Calculated properties

Task: estimate the PET-OMat-S (machine-learned potential) result for Al3Ta (space group Cmmm).
Answer: cell volume (8 atoms) 132.1 Å³

Q: What does PBE+D3(BJ) give for PtSnSe4 (space group P-3m1)?
A: The conventional cell volume (6 atoms) is 135.2 Å³.

Q: What does HSEsol give for AuRb2As (space group Cmcm)?
A: The unit cell volume is 512.3 Å³ and the number of formula units Z is 4.

Q: What does MACE-MPA-0 (machine-learned potential) give for cubic Sn3Y?
A: The conventional cell volume is 105.4 Å³, the number of formula units Z is 1 and the volume per atom is 26.34 Å³.

Task: estimate the SevenNet-l3i5 (machine-learned potential) result for SnTe2 (space group Fd-3m).
Answer: unit-cell volume 1703 Å³, number of formula units Z 16 and volume per atom 35.47 Å³

Task: estimate the PET-OMat-S (machine-learned potential) result for Ba2SbSnP (space group P2_1/m) (remark: doubtful: it relaxed to a cell whose proportions differ from the given one's by over 8%).
Answer: unit cell volume (Z = 2) 387.3 Å³

Q: What does DFT (r2SCAN) give for Fe5Co8Al3 (space group Pm-3m)?
A: The conventional cell volume is 182.1 Å³ and the number of formula units Z is 1.

Q: What does DFT (LDA) give for Cd2MgS3 (space group P-3m1)?
A: The cell volume V (6 atoms) is 110.9 Å³.

Task: estimate the DFT (r2SCAN) result for Mn4SiSb2 (space group I4/mcm).
Answer: unit cell volume (28 atoms) 492.5 Å³

Q: What does hybrid DFT (HSE06) give for Sc2FeAl4Ge2 (space group I4/mmm)?
A: The cell volume is 303.6 Å³, the number of atoms in the cell is 18 and the volume per atom is 16.87 Å³.

Task: estimate the DFT-PBEsol result for Ru5Fe3 (space group P2/m).
Answer: unit cell volume (8 atoms) 98.78 Å³

Task: estimate the r2SCANh+SOC result for K2ThPbSeS3 (space group Pm).
Answer: conventional cell volume (Z = 1) 235.1 Å³